First-principles data

- Hf-Zr-Cu-Ga compound HfZrCu2Ga2 (P-6m2): r2SCAN meta-GGA formation energy relative to the convex hull 0.0 meV atom⁻¹, cohesive energy (E_coh) 4.74 eV atom⁻¹, density of states at the Fermi energy 0.23 per eV per atom, unrenormalised electronic heat capacity coefficient 3.24 mJ/(mol K²), crystal density 9.11 g/cm3, formation energy per atom including spin-orbit coupling -0.491 eV atom⁻¹
- La-Cu-In compound La2Cu7In3 (P2/m): r2SCAN meta-GGA formation energy relative to the convex hull 44 meV atom⁻¹, cohesive energy (E_coh) 3.79 eV atom⁻¹, density of states at the Fermi energy 0.48 per eV per atom, unrenormalised electronic heat capacity coefficient 13.6 mJ/(mol K²), crystal density 8.06 g/cm3
- Y6Ir2Te3Se (C2/m): r2SCAN+rVV10 formation energy relative to the convex hull 21 meV atom⁻¹, cohesive energy (E_coh) 5.73 eV atom⁻¹, density of states at the Fermi energy 0.33 per eV per atom, unrenormalised electronic heat capacity coefficient 9.2 mJ/(mol K²), crystal density 7.16 g/cm3, formation energy per atom including spin-orbit coupling -1.431 eV atom⁻¹
- iridium palladium arsenide (IrPd3As8) (R-3): r2SCAN meta-GGA formation energy relative to the convex hull 15 meV atom⁻¹, cohesive energy (E_coh) 3.91 eV atom⁻¹, density of states at the Fermi energy 0.37 per eV per atom, unrenormalised electronic heat capacity coefficient 10.6 mJ/(mol K²), crystal density 8.49 g/cm3, formation energy per atom including spin-orbit coupling -0.381 eV atom⁻¹